{"formula": "orthorhombic SnZnCuHf", "sg": "Pmmm, orthorhombic", "xc": "DFT (r2SCAN)", "Hf 5d contribution to N(EF) in states per eV per Hf atom": 0.75, "Cu 3d contribution to N(EF) in states per eV per Cu atom": 0.088, "Zn 3d contribution to N(EF) in states per eV per Zn atom": 0.009, "Sn 5s contribution to N(EF) in states per eV per Sn atom": 0.004, "Sn 5p contribution to N(EF) in states per eV per Sn atom": 0.13}
{"formula": "inverse spinel Fe2MgO4", "sg": "Imma, orthorhombic", "case": "(001) face, half a layer of Fe2O4 termination above Fe, from the bulk band edges", "xc": "r²SCAN+U", "valence band maximum below the vacuum level [eV]": 7.80}
{"formula": "HfTaSe2Te2", "sg": "P2/m", "xc": "optB86b-vdW", "electronic DOS in a window of about ±0.4 eV centered on the Fermi energy [states/eV per atom]": 0.436}
{"formula": "YMn2GeC", "sg": "Cmcm", "xc": "r²SCAN+DMFT at 600 K with a fixed double counting, paramagnetic", "DMFT gap in the paramagnetic phase [eV]": 0.0, "largest instantaneous local magnetic moment along one axis from DMFT [μB]": 2.34, "largest long-time local moment (z component, paramagnetic DMFT) [μB]": 1.32}
{"formula": "rhombohedral Ga2Ir2Ta2Zr", "sg": "R-3m, rhombohedral", "xc": "DFT (r2SCAN)", "absorptive part ε2 of the interband dielectric function averaged from 800 to 2500 nm": 33}
{"formula": "TlCrO2Cl2", "sg": "Pmm2", "case": "sheet, 2 layers", "xc": "hybrid DFT (HSE06)", "computed E_gap [eV]": 1.66}
{"formula": "pyrochlore Y2Ge2O7", "sg": "Fd-3m", "case": "Fe on Y's site, in the growth that favours it most", "xc": "r²SCAN with HSE06 band edges", "formation energy in the -1 charge state with the Fermi level at the valence band maximum [eV]": 3.80, "formation energy in the -2 charge state with the Fermi level at the valence band maximum [eV]": 9.23}
{"formula": "trigonal Cu2CaSe2", "sg": "P-3m1, trigonal", "xc": "AFQMC on cohesion (with the RPA's size correction)", "cohesive energy from auxiliary-field quantum Monte Carlo [eV atom⁻¹]": 3.78, "proportion of the cohesion energy arising from correlation effects [%]": 41}
{"formula": "orthorhombic NiAg2F4", "sg": "Pbam, orthorhombic", "xc": "r²SCAN+U", "energy above the ground-state hull [meV atom⁻¹]": 0.0, "theoretical density [g cm⁻³]": 6.45}
{"formula": "MnIn2F8", "sg": "C2/m", "xc": "r²SCAN+U", "shortest Mn–F distance [angstrom]": 2.01, "shortest In–F distance [angstrom]": 2.03}
{"formula": "chalcopyrite BeSiAs2", "sg": "I-42d", "case": "electrons", "xc": "HSE06+SOC", "highest power factor normalised by the relaxation time at 300 K [×10¹⁰ W/(m K² s)]": 12, "highest power factor normalised by the relaxation time at 600 K [×10¹⁰ W/(m K² s)]": 34, "highest power factor normalised by the relaxation time at 900 K [×10¹⁰ W/(m K² s)]": 66}
{"formula": "orthorhombic ZnSc2As", "sg": "Amm2, orthorhombic", "xc": "DFT (r2SCAN)", "450 nm reflectance [%]": 39, "550 nm reflectance [%]": 37, "633 nm reflectance [%]": 33, "650 nm reflectance [%]": 33}
{"formula": "In2Ga5PBi6", "sg": "R3m", "xc": "PET-OMAD-S (machine-learned potential)", "ΔEf [eV atom⁻¹]": 0.06}
{"formula": "TiFe2Si", "sg": "Fm-3m", "xc": "PET-OMat-S (machine-learned potential)", "lowest zone-center optical phonon frequency (negative if imaginary) [1/cm]": 294.2}
{"formula": "orthorhombic ordered Mg0.5Zn0.5Se", "sg": "Pmn21, orthorhombic", "case": "V_Se, Wyckoff site 2a, x = 0, y = 0.38, z = 0.26", "xc": "hybrid DFT (HSE06)", "remark": "further charges may be stable", "(+2/0) thermodynamic transition level above the valence band edge [eV]": 1.69, "(+2/0) thermodynamic transition level below the conduction band edge [eV]": 1.29, "(0/−2) thermodynamic transition level above the valence band edge [eV]": 2.87, "(0/−2) thermodynamic transition level below the conduction band edge [eV]": 0.11}
{"formula": "galena (PbS)", "case": "S_i, at the defect's most favorable μ limit", "xc": "r²SCAN+rVV10 with HSE06 band edges", "remark": "further charges may be stable", "ΔHf (EF = E_VBM + Eg/2) [eV]": 1.68}
{"formula": "beta-TeO3", "xc": "DFT (r2SCAN)", "thermal expansion contribution to the band gap temperature coefficient at 300 K [meV/K]": -0.19, "thermal-expansion term of the zero-point band-gap renormalisation [meV]": -76, "thermal expansion contribution to the band gap renormalization at 300 K (including zero-point expansion) [meV]": -103}
{"formula": "zinc-blende BePo", "xc": "a model fitted to full electron-phonon transport (PBEsol, on bands fitted to HSE06's, with spin-orbit coupling)", "maximum p-type power factor (direction-averaged, from a model fitted to full matrix elements) [μW/(cm K²)]": 26}
{"formula": "tetragonal ordered Cd0.8Zn0.2S", "sg": "I-4m2, tetragonal", "xc": "r²SCAN+rVV10", "theoretical density [g cm⁻³]": 4.71, "decomposition energy (negative if stable) [meV atom⁻¹]": 14, "cohesive energy per atom [eV atom⁻¹]": 3.05}
{"formula": "La3InS6", "sg": "Cmc21", "xc": "r²SCAN+rVV10", "CBM effective mass [m0]": 1.40}
{"formula": "orthorhombic AlCu2Mg2", "sg": "Immm, orthorhombic", "xc": "DFT (PBEsol)", "lowest zone-center optical phonon frequency (negative if imaginary) [1/cm]": 128.0, "λep": 0.280, "electron mean free path at 300 K [nm]": 18.10}
{"formula": "rhombohedral GaZnAu2Sc4", "sg": "R-3m, rhombohedral", "xc": "DFT (r2SCAN)", "unscreened free-electron (Drude) plasma energy [eV]": 4.42, "lowest principal unscreened plasma frequency [eV]": 4.30, "position of the lowest plasmon resonance [eV]": 13.05, "total solar absorptance of an opaque surface [%]": 49, "visible light transmittance of a 10 nm film [%]": 34, "spectral width of the hyperbolic regime [eV]": 0.00}
{"formula": "Ba3Sc2O6", "sg": "I4/mmm", "xc": "an optimally tuned hybrid with spin-orbit coupling", "computed E_gap [eV]": 4.12}
{"formula": "tetragonal AlCr2Si3", "sg": "P4mm, tetragonal", "xc": "DFT (r2SCAN)", "interband part of Im ε(ω) at a photon energy of 3 eV": 17, "interband part of Im ε(ω) at a photon energy of 5 eV": 28}
{"formula": "tetragonal GaZn2Ir4Hf", "sg": "P4/mmm, tetragonal", "xc": "DFT (r2SCAN)", "DOS at the Fermi level (SOC included) [per eV per atom]": 0.17}
{"formula": "tetragonal ZnBi2O6", "sg": "P42/mnm, tetragonal", "xc": "DFT (r2SCAN)", "interband part of Im ε(ω) at a photon energy of 0.5 eV": 0.44, "interband part of Im ε(ω) at a photon energy of 0.75 eV": 1.4, "interband part of Im ε(ω) at a photon energy of 1 eV": 2.4, "interband part of Im ε(ω) at a photon energy of 1.25 eV": 2.6, "interband part of Im ε(ω) at a photon energy of 1.5 eV": 2.6, "interband part of Im ε(ω) at a photon energy of 2 eV": 2.9}
{"formula": "greenockite (CdS)", "case": "S_Cd", "xc": "DD-RSH-CAM", "remark": "further charges may be stable", "(0/−2) thermodynamic transition level above the valence band edge [eV]": 2.38, "(0/−2) thermodynamic transition level below the conduction band edge [eV]": 0.44}
{"formula": "trigonal ordered Sn1.5Si1.5Pb", "sg": "P3m1, trigonal", "case": "P = 3 GPa", "xc": "DFT (r2SCAN)", "atomic volume [Å3/atom]": 28.9}
{"formula": "Ni2In-type CaF2", "case": "p-type conduction", "xc": "r²SCAN+SOC", "highest power factor normalised by the relaxation time at 300 K [×10¹⁰ W/(m K² s)]": 13, "highest power factor normalised by the relaxation time at 600 K [×10¹⁰ W/(m K² s)]": 33, "highest power factor normalised by the relaxation time at 900 K [×10¹⁰ W/(m K² s)]": 43}
{"formula": "cubic InRhTiMg", "sg": "F-43m, cubic", "xc": "hybrid DFT (HSE06)", "computed direct band gap [eV]": 1.633}
{"formula": "triclinic VPtS4", "sg": "P1, triclinic", "xc": "r²SCAN+rVV10 shifted to the HSE06 gap", "refractive index at 589 nm at 17° to the c axis": 3.24, "refractive index at 589 nm nearly normal to the bc plane": 3.86, "principal refractive index at 589 nm (8° from b)": 4.65}
{"formula": "tetragonal Pt3ZrMg2", "sg": "P4/mmm, tetragonal", "xc": "DFT (PBEsol)", "remark": "doubtful", "electronic DOS in a window of about ±0.2 eV centered on the Fermi energy [states/eV per atom]": 0.478}